Simulation summary

With revTPSS, we obtain for W3CoB3 (space group Cmcm) a unit-cell volume of 283.1 Å³, a number of atoms in the cell of 28 and a volume per atom of 10.11 Å³.

Calculations on FrNa₂LiCu₂P₂ (space group C2/m, No. 12) with PET-MAD-S 1.6 (machine-learned potential) yield a unit-cell volume (Z = 2) of 398.1 Å³.

Calculations on NbFe₂B₂ (space group I4/mmm, No. 139) with r²SCAN yield a unit-cell volume of 100.5 Å³ and a number of atoms in the cell of 10.

Calculations on WRh2 (space group I41/amd) with PET-MAD-S 1.6 (machine-learned potential) yield a unit-cell volume (24 atoms) of 342.8 Å³.

Calculations on baddeleyite-type HfO₂ with GGA-PBE yield a unit-cell volume (Z = 4) of 141.8 Å³.

Calculations on MgAg₂SnTe₂Se₂ (space group Fmm2, No. 42) with r²SCAN yield a unit-cell volume of 970.8 Å³ and a number of formula units Z of 4.

Calculations on Hg₂Mg₂SeTe₃ (space group P3m1, No. 156) with r²SCAN yield a unit-cell volume (8 atoms) of 265.3 Å³ and a volume per atom of 33.17 Å³.

With r²SCAN, we obtain for Sc₅MgCo₄ (space group P4/mmm, No. 123) a unit-cell volume of 172.3 Å³ and a number of atoms in the cell of 10.